First-principles data

| Crystal | Symmetry | Case | Functional | Remark | Electron mobility along the field by Monte Carlo [cm²/(V s)] |
|---|---|---|---|---|---|
| PtS2 | P-3m1 | bands: hse06, direction: fastest, kelvin: 300, field: 100, length: 50 | ensemble Monte Carlo (on r2SCAN's valleys corrected by HSE06) | with couplings borrowed from higher states | 230 |